NiPtTe2 in P3m1
functional: r2SCAN+rVV10
free-carrier plasma frequency: 4.78 eV
√⟨v_F²⟩: 5.76 ×10⁵ m/s
figure of merit ρ$_{0λ}$: 12.8 ×10⁻¹⁶ Ω m²
minimum plasma frequency: 3.28 eV
maximum plasma frequency: 5.37 eV
resistivity–mean free path product along the best axis: 10.4 ×10⁻¹⁶ Ω m²

Pa$_{2}$GeAs$_{3}$ in P-4m2
functional: r²SCAN
free-carrier plasma frequency: 3.36 eV
√⟨v_F²⟩: 4.35 ×10⁵ m/s
figure of merit ρ$_{0λ}$: 20.9 ×10⁻¹⁶ Ω m²
minimum plasma frequency: 1.92 eV
maximum plasma frequency: 3.89 eV
resistivity–mean free path product along the best axis: 15.9 ×10⁻¹⁶ Ω m²